Crystal  Method  Tc (μ* = 0.10) [K]  Tc (μ* = 0.16) [K]
fluorite-type ScH2  r2SCAN meta-GGA  0.27  0.00